Simulation summary

Crystal & Symmetry & Functional & Magnetic moment [Bohr magnetons per atom] \\
\hline
Li2 Mn1 O2 & Immm, #71 & HSE06 & 0.00 \\
Al4 Ir2 Mn1 & R-3m, #166 & r2SCAN & 0.48 \\
PbGeO3 & Pm-3m & r2SCAN & 0.00 \\
C1 Cl2 N2 S2 & C2/m, #12 & r2SCAN+D4 & 0.00 \\